Au2HgPbTe4 (I-42m, no. 121) by LDA -> unit cell volume 515.9 Å³, number of atoms in the cell 16, volume per atom 32.24 Å³
Cu3Au-type TaIr3 by LDA -> unit cell volume 57.33 Å³, number of formula units Z 1